{"formula": "Ba2Ta2O7", "sg": "Cmcm", "xc": "r²SCAN", "phonon contribution to the entropy (T = 50 K) [J/(mol K)]": 24, "phonon contribution to the entropy (T = 100 K) [J/(mol K)]": 77, "phonon contribution to the entropy (T = 200 K) [J/(mol K)]": 178, "phonon contribution to the entropy (T = 298 K) [J/(mol K)]": 258, "phonon contribution to the entropy (T = 600 K) [J/(mol K)]": 427, "phonon contribution to the entropy (T = 1000 K) [J/(mol K)]": 561}
{"formula": "Ag(AsF6)2", "sg": "P-1", "xc": "r²SCAN+rVV10", "phonon contribution to the entropy (T = 50 K) [J/(mol K)]": 46, "phonon contribution to the entropy (T = 100 K) [J/(mol K)]": 117, "phonon contribution to the entropy (T = 200 K) [J/(mol K)]": 246, "phonon contribution to the entropy (T = 298 K) [J/(mol K)]": 351, "phonon contribution to the entropy (T = 600 K) [J/(mol K)]": 578, "phonon contribution to the entropy (T = 1000 K) [J/(mol K)]": 760}